crystal, symmetry, functional, result
Ca3ZnO4, P-43m, LDA, unit cell volume 121.3 Å³; number of formula units Z 1
Ru3WSc2, No. 65, r2SCAN, unit cell volume 189.1 Å³; number of formula units Z 2
AuAl, P4/nmm, HSE06, unit cell volume 66.57 Å³; number of formula units Z 2
Zn6SnSSe6, R3m, r2SCAN, unit cell volume (hexagonal axes) 1091 Å³; number of formula units Z 3
TcMgLiSi, No. 129, r2SCAN, unit cell volume (8 atoms) 114.5 Å³
K2Cu2Se3O9, No. 12, r2SCAN+U, unit cell volume (64 atoms) 924.8 Å³; volume per atom 14.45 Å³
V2TaZrSe6, No. 173, r2SCAN+rVV10, unit cell volume 1252 Å³; number of atoms in the cell 60
TaZr2Si2, No. 127, r2SCAN, unit cell volume 176.2 Å³; number of atoms in the cell 10
Ni2Co7, No. 162, r2SCAN, unit cell volume (Z = 1) 96.21 Å³; volume per atom 10.69 Å³
MgAgCaSi2, No. 119, MS-PBEl, unit cell volume (Z = 2) 201.3 Å³; volume per atom 20.13 Å³
VZrSi, No. 129, PBEsol, unit cell volume (6 atoms) 95.58 Å³
RbOsO3, P63/mmc, r2SCAN, unit cell volume (Z = 2) 167.1 Å³
Ti4Co3Ir, R-3m, r2SCAN, unit cell volume (hexagonal axes) 331.4 Å³; number of formula units Z 3
SrS3 (strontium trisulfide), No. 113, HSE06, unit cell volume (8 atoms) 179.9 Å³
TiOI, No. 59, r2SCAN+U+rVV10, unit cell volume (6 atoms) 129.8 Å³; volume per atom 21.64 Å³
ZnTa8, No. 139, r2SCAN, unit cell volume 317.7 Å³; number of atoms in the cell 18